First-principles data

orthorhombic Fe-Pt compound Fe2Pt (Immm)
functional: r2SCAN
magnetic moment per formula unit: 6.46 μB

trigonal Ta-Fe-Ga compound Ta3Fe8Ga (P3m1)
functional: r2SCAN
total magnetic moment: 15.76 μB/formula unit

monoclinic Fe-Pd-Pt-Ni compound Fe3Pd3Pt2Ni2 (Pm)
functional: r2SCAN
remark: another spin order may be lower
total moment μ_tot: 12.46 μB per formula unit

monoclinic PbLaO2Cl (P2_1/m)
functional: r²SCANh
magnetic moment: 0.00 μB per formula unit

cubic Ti-Mn-Os compound Ti2MnOs (Fm-3m)
functional: PBEsol
total magnetic moment: 0.48 μB per formula unit

hexagonal rubidium molybdenum selenide Rb3Mo15Se17 (P6_3/m)
functional: r2SCAN
net moment per formula unit: 0.00 μB

triclinic molybdenum nickel arsenide MoNi3As3 (P1)
functional: r²SCAN+rVV10
total magnetic moment: 0.00 μB/formula unit

monoclinic titanium vanadium tin carbide Ti4V2Sn3C3 (C2/c)
functional: r2SCAN
net magnetic moment: 0.00 μB/formula unit

cubic uranium niobium carbide U3NbC4 (Pm-3m)
functional: r²SCAN+rVV10
total spin moment: 0.00 μB per formula unit

hexagonal Mg4BAsSe4 (P6_3mc)
functional: r²SCAN+rVV10
net magnetic moment: 0.00 μB/formula unit

trigonal Fe-Pd-Ni compound Fe2PdNi (P3m1)
functional: r2SCAN
remark: another spin order may be lower
total spin moment: 6.78 μB per formula unit

CeLuGa2O6 (R32)
functional: HSE06
remark: another spin order may be lower
total magnetic moment: 1.0 μB/formula unit

Ra2BiTaO6 (Cm)
functional: HSE06
net moment per formula unit: 0.00 μB

tetragonal europium platinum germanide EuPtGe3 (I4mm)
functional: r2SCAN
remark: other calculations of this phase find no net moment
net moment: 6.81 μB/formula unit

orthorhombic MgAlAsSe (Pmn2_1)
functional: HSE06
magnetic moment: 0.00 μB per formula unit

tetragonal actinium niobium oxide AcNbO4 (I4_1/a)
functional: r²SCAN+rVV10
total spin moment: 0.00 μB per formula unit

TiFeCoSi (F-43m)
functional: r2SCAN
net moment per formula unit: 0.00 μB

tetragonal Mg12AlB17O39 (I-4)
functional: r2SCAN
total spin moment: 0.00 μB/formula unit

orthorhombic Mn-Ag compound MnAg3 (Cmmm)
functional: r2SCAN
total magnetization per formula unit: 0.00 μB

tetragonal titanium iron cobalt hydride Ti4Fe3CoH (I4mm)
functional: r2SCAN
magnetic moment: 2.16 μB per formula unit

rhombohedral iron indium tin oxide FeIn2SnO6 (R3)
functional: r2SCAN
remark: the magnetic order is undecided
magnetic moment: 0.00 μB per formula unit

CaCo4 (I4/mmm)
functional: PBE
total spin moment per formula unit: 6.21 μB

orthorhombic cesium aluminum oxide CsAlO2 (Cmce)
functional: PBE
total magnetic moment: 0.00 μB/formula unit

tetragonal Mn-Ir compound Mn2Ir (I4_1/amd)
functional: r2SCAN
net magnetic moment: 0.00 μB per formula unit